Formula & Symmetry & Functional & Remark & Result \\
\hline
YSbO3 & R3m & PBEsol & - & unit-cell volume (hexagonal axes) 261.2 Å³; number of atoms in the cell 15 \\
rhombohedral MoFeIrPb & R3m & PET-OMat-S (machine-learned potential) & - & unit-cell volume (hexagonal axes, Z = 3) 198.0 Å³ \\
Li4Ag3VO6 & R3 & PBE+U & - & unit-cell volume (hexagonal axes, Z = 3) 525.0 Å³ \\
monoclinic ZrMo2SnSe8 & P2/m & GFN1-xTB (tight binding) & doubtful: it relaxed to a cell whose proportions differ from the given one's by over 8% & unit-cell volume 249.7 Å³; number of atoms in the cell 12; volume per atom 20.81 Å³ \\
trigonal RuIr2 & P-3m1 & r2SCAN & - & unit-cell volume 42.16 Å³; number of formula units Z 1 \\
cadmoselite (CdSe) & - & r2SCAN & - & unit-cell volume 115.7 Å³; number of formula units Z 2 \\
B19 TiPt & Pmma & PBE & - & unit-cell volume (4 atoms) 62.76 Å³ \\
hexagonal YbC6 & P63/mmc & MACE-MPA-0 (machine-learned potential) & - & unit-cell volume 140.8 Å³; number of atoms in the cell 14; volume per atom 10.06 Å³ \\